Calculated properties

r²SCAN+rVV10 predicts that Si21.1Al15.9O56.7N6.3 glass (remark: a learned potential made the glass) has a mass density (ρ) of 2.699 g/cm3, a Young's modulus (Y) of 111.327 GPa, an avg. CN of cations of 4.143, an average bond length of 1.713 Å and an energy of formation of -2.817 eV/atom.
r²SCAN+rVV10 predicts that (Hf0.5Ti0.5)O2 glass (remark: a learned potential made the glass) has a mass density (ρ) of 6.820 g/cm3, a Young's modulus (Y) of 126.755 GPa, an avg. CN of cations of 6.093, an average bond length of 2.031 Å and an energy of formation of -3.513 eV/atom.
r²SCAN+rVV10 predicts that Mn3As2 (space group C2/m) has a calculated density of 6.35 g/cm3, a crystal binding energy relative to isolated atoms of 3.71 eV/atom and a density of states at the Fermi level of 0.327 per eV per atom.
r²SCAN predicts that AlRuCoTi (space group F-43m) has a calculated density of 7.53 g/cm3, a formation energy with respect to competing phases of -24 meV atom⁻¹ and a crystal binding energy relative to isolated atoms of 5.57 eV/atom.
r²SCAN gives Ga3CoTi4 (space group P4/mmm) a calculated density of 6.455 g/cm3, a mean nearest-neighbour (NN) spacing of 2.702 Å, a unit cell dimension a of 2.786 Å, a cell length c of 15.23 Å and a ⟨d⟩ from the Ga site to its 14 NNs of 2.946 Å.
GGA-PBEsol gives Co2Pt2Fe (space group Imm2) a calculated density of 14.79 g/cm3, a mean nearest-neighbour (NN) spacing of 2.464 Å, a unit cell dimension a of 2.649 Å, a b-axis length of 3.556 Å, a cell length c of 13.45 Å and a ⟨d⟩ from the Fe site to its 12 NNs of 2.598 Å.
r²SCAN predicts that AgZn3 (space group P-4m2) has a calculated density of 8.50 g/cm3, a formation energy with respect to competing phases of 20 meV atom⁻¹, a crystal binding energy relative to isolated atoms of 1.84 eV/atom and a density of states at the Fermi level of 0.12 per eV per atom.
r²SCAN gives TiVGaN (space group P-3m1) a calculated density of 6.21 g/cm3, a formation energy with respect to competing phases of 37 meV atom⁻¹, a crystal binding energy relative to isolated atoms of 5.34 eV/atom and a density of states at the Fermi level of 0.45 per eV per atom.
GGA-PBEsol gives NiCo3AgNb (space group R3m) a calculated density of 9.885 g/cm3, a mean nearest-neighbour (NN) spacing of 2.473 Å, a unit cell dimension a of 4.672 Å, a cell length c of 11.63 Å, an average nearest-neighbor distance around Co (CN = 6) of 2.345 Å and an average nearest-neighbor distance around Ni (CN = 6) of 2.361 Å.
r²SCAN gives Sn3Zn2O8 (space group C2/m) a calculated density of 6.36 g/cm3, a formation energy with respect to competing phases of 84 meV atom⁻¹ and a crystal binding energy relative to isolated atoms of 4.44 eV/atom.
r²SCAN predicts that Ga2Bi5O12 (space group C2/m) has a calculated density of 8.91 g/cm3.
r²SCAN predicts that SnPt4La (space group F-43m) has a calculated density of 15 g/cm3.
r²SCAN+rVV10 gives Ge-Se-Te glass (27 at.% Se and 27 at.% Te, balance Ge) (remark: a learned potential made the glass) a mass density (ρ) of 5.124 g/cm3, a Young's modulus (Y) of 26.447 GPa, a mean coordination number (MCN) of 2.907, an average bond length of 2.600 Å and an energy of formation of -0.036 eV/atom.
r²SCAN+U gives GaNi2O4 (space group Fd-3m) a calculated density of 6.00 g/cm3.
r²SCAN+rVV10 predicts that zinc aluminum indium silicon oxide glass (Zn0.55Al0.26In0.13Si0.06O1.255) (remark: a learned potential made the glass) has a mass density (ρ) of 4.830 g/cm3, a Young's modulus (Y) of 100.249 GPa, an avg. CN of cations of 4.373, an average bond length of 1.939 Å and an energy of formation of -2.168 eV/atom.
r²SCAN gives NiSc6Te2 (space group P-62m) a calculated density of 4.97 g/cm3.
r²SCAN gives CaSr2Li2Na2Si2N6 (space group Cm) a calculated density of 3.46 g/cm3, a formation energy with respect to competing phases of 78 meV atom⁻¹ and a crystal binding energy relative to isolated atoms of 4.19 eV/atom.
r²SCAN gives Ca2PtCu3Sn4 (space group P-4m2) a calculated density of 7.29 g/cm3.
r²SCAN predicts that Co5Ti (space group P-62m) (remark: doubtful) has a calculated density of 8.367 g/cm3, a mean nearest-neighbour (NN) spacing of 2.477 Å, a unit cell dimension a of 4.407 Å, a cell length c of 4.041 Å and a ⟨d⟩ from the Ti site to its 12 NNs of 2.553 Å.
r²SCAN+rVV10 gives GaAuMg2Se4 (space group I-42m) a calculated density of 5.24 g/cm3.
a learned potential gives silicon magnesium titanium oxide glass (Si0.58Mg0.37Ti0.05O1.63) a mass density (ρ) of 2.539 g/cm3, a total atomic number density of 74.805 atoms/nm³ and a cation coordination number (average) of 4.322.
r²SCAN+rVV10 predicts that CsTaS3 (space group Cmc21) has a calculated density of 4.89 g/cm3, a formation energy with respect to competing phases of -42 meV atom⁻¹ and a crystal binding energy relative to isolated atoms of 5.04 eV/atom.
r²SCAN+rVV10 predicts that Zr-Ta-O glass (cation ratio Zr:Ta = 78:22) (remark: a learned potential made the glass) has a mass density (ρ) of 6.144 g/cm3, a Young's modulus (Y) of 119.978 GPa, an avg. CN of cations of 6.337, an average bond length of 2.095 Å and an energy of formation of -3.505 eV/atom.
r²SCAN predicts that In5Gd3O12 (space group P-3m1) has a calculated density of 7.16 g/cm3, a formation energy with respect to competing phases of 122 meV atom⁻¹ and a crystal binding energy relative to isolated atoms of 5.34 eV/atom.
r²SCAN+rVV10 predicts that GaCsP (space group Immm) has a calculated density of 4.02 g/cm3, a formation energy with respect to competing phases of 43 meV atom⁻¹ and a crystal binding energy relative to isolated atoms of 2.95 eV/atom.
r²SCAN predicts that Sc2SrSiO6 (space group P-1) has a calculated density of 3.78 g/cm3 and a formation energy with respect to competing phases of 74 meV atom⁻¹.
r²SCAN predicts that calcium-ferrite-type CaGa2O4 (space group Pnma) has a calculated density of 5.61 g/cm3, a formation energy with respect to competing phases of 0 meV atom⁻¹ and a crystal binding energy relative to isolated atoms of 5.16 eV/atom.
r²SCAN gives PbCa2O4 (space group Pbam) a calculated density of 6.04 g/cm3, a formation energy with respect to competing phases of -41 meV atom⁻¹ and a crystal binding energy relative to isolated atoms of 4.97 eV/atom.
r²SCAN predicts that TiCrO5 (space group Cc) has a calculated density of 3.17 g/cm3, a formation energy with respect to competing phases of 28 meV atom⁻¹ and a crystal binding energy relative to isolated atoms of 5.55 eV/atom.
r²SCAN predicts that Li3Mn4N4 (space group I-42m) has a calculated density of 4.44 g/cm3, a formation energy with respect to competing phases of 155 meV atom⁻¹, a crystal binding energy relative to isolated atoms of 3.81 eV/atom and a density of states at the Fermi level of 0.31 per eV per atom.
r²SCAN gives InPt6Cr (space group P4/mmm) a calculated density of 17.9 g/cm3.
r²SCAN predicts that LaRuSn (space group P4/nmm) has a calculated density of 7.840 g/cm3, a mean nearest-neighbour (NN) spacing of 2.844 Å, a unit cell dimension a of 4.608 Å, a cell length c of 7.154 Å and a ⟨d⟩ from the Sn site to its 4 NNs of 2.709 Å.